Ga2Zn2La (No. 139), face: (0 0 1)
functional: r2SCAN
surface energy γ of the (001) face with its energetically favored termination: 1.13 J m-2
(001) work function for the energetically most favorable termination: 2.37 eV